Computed values

At the SevenNet-l3i5 (machine-learned potential) level, Nb6AlSn (space group Pm-3) shows a cell volume V of 146.7 Å³, a number of formula units Z of 1 and a volume per atom of 18.34 Å³.
According to DFT (PBE), Heusler Cu2ZrAl (space group Fm-3m) has a conventional cell volume (16 atoms) of 244.2 Å³.
According to MACE-MPA-0 (machine-learned potential), rhombohedral Ag3AsSe3 (space group R3c) has a volume of the conventional unit cell (hexagonal axes) of 1063 Å³, a number of atoms in the cell of 42 and a volume per atom of 25.30 Å³.
At the MACE-MPA-0+D3(BJ) (machine-learned potential) level, rhombohedral BaIn2O4 (space group R-3m) shows a unit cell volume (hexagonal axes, 21 atoms) of 365.4 Å³.
At the r2SCAN meta-GGA level, cubic YHO (space group F-43m) shows a unit cell volume (12 atoms) of 146.9 Å³.
At the r2SCAN meta-GGA level, hafnium tin carbide MAX phase shows a unit cell volume of 138.6 Å³ and a number of atoms in the cell of 8.
According to r2SCAN meta-GGA, orthorhombic BaPbGe (space group Pnma) has a volume of the conventional unit cell (24 atoms) of 829.0 Å³ and a volume per atom of 34.54 Å³.
At the rVV10 level, monoclinic TaPt2SeS4Te (space group Cm) shows a unit cell volume of 393.7 Å³ and a number of formula units Z of 2.
According to DFT (PBEsol), cubic Laves phase ZrZn2 has a unit cell volume (24 atoms) of 385.6 Å³ and a volume per atom of 16.07 Å³.
At the DFT (PBEsol) level, triclinic Mg3ZnGe2Si2N8 (space group P1) shows a unit cell volume (16 atoms) of 177.4 Å³.
At the HISS+SOC level, orthorhombic MgIr3 (space group Imm2) shows a cell volume V of 112.4 Å³ and a number of atoms in the cell of 8.
At the PBE+rVV10L level, rhombohedral scandium(III) oxide (Sc2O3) (space group R-3c) shows a unit cell volume (hexagonal axes, Z = 6) of 355.5 Å³.
According to HSEsol, B2 YAl has a unit cell volume of 45.26 Å³, a number of atoms in the cell of 2 and a volume per atom of 22.63 Å³.
At the r2SCAN+D3(BJ) level, trigonal ZrMo2S8 (space group P-3m1) shows a volume of the conventional unit cell (11 atoms) of 277.3 Å³.
According to r2SCAN meta-GGA, orthorhombic Y2ScInN4 (space group Cmmm) has a unit cell volume of 214.8 Å³ and a number of formula units Z of 2.
According to DFT (PBEsol), tetragonal Ti3ZnAl2 (space group P4/mmm) has a unit cell volume (Z = 1) of 92.64 Å³.